Calculated properties

Ni<sub>5</sub>Al<sub>4</sub>Sn (space group P4/mmm) was studied in DFT (r2SCAN), where its line resistivity at 8 nm linewidth and 300 K (square cross-section, r2SCAN) equals 17.5 μΩ·cm. hexagonal MoP was studied in DFT (r2SCAN), where its line resistivity at 8 nm linewidth and 300 K (square cross-section, r2SCAN) equals 17.2 μΩ·cm. LaHfN<sub>2</sub> (space group R-3m) was studied in DFT (r2SCAN), where its line resistivity at 8 nm linewidth and 300 K (square cross-section, r2SCAN) equals 33.1 μΩ·cm. Within DFT (r2SCAN), Zr<sub>2</sub>SnC MAX phase (space group P6<sub>3</sub>/mmc) is found to have a line resistivity at 8 nm linewidth and 300 K (square cross-section, r2SCAN) of 25.7 μΩ·cm. SrTlSn (space group P63mc) was studied in DFT (r2SCAN), where its line resistivity at 8 nm linewidth and 300 K (square cross-section, r2SCAN) equals 48.7 μΩ·cm.